Computed values

compound & space group & functional & total spin moment [μB per formula unit] \\
\hline
Cu3TeS2 & Imm2, no. 44 & r²SCAN & 0.00 \\